Calculated properties

compound	space group	method	result
Ni₈GaAs₂	C2/m, no. 12	r²SCAN	3d-projected electron count per Ni site in the occupied bands 8.9; occupied Ni 3d band centre relative to EF -1.87 eV; 4s-projected electron count per Ga site in the occupied bands 1.3; occupied Ga 4s band centre relative to EF -7.73 eV; 4p-projected electron count per Ga site in the occupied bands 2.6; occupied Ga 4p band centre relative to EF -4.02 eV
Cs4SnSiSe6	Cm	r2SCAN+rVV10	4p-projected electron count per Se site in the occupied bands 4.8; barycentre of the filled part of the Se 4p band referenced to the valence band edge Ev -1.37 eV
Nb₂NiSn	P4/mmm, no. 123	r²SCAN	5p-projected electron count per Sn site in the occupied bands 2.9; occupied Sn 5p band centre relative to EF -3.62 eV
LiCa₂Zn₂P₃	P6₃/mmc, no. 194	r²SCAN	3d-projected electron count per Zn site in the occupied bands 10; barycentre of the filled part of the Zn 3d band referenced to the valence band edge Ev -7.33 eV; 3p-projected electron count per P site in the occupied bands 4.9; barycentre of the filled part of the P 3p band referenced to the valence band edge Ev -2.34 eV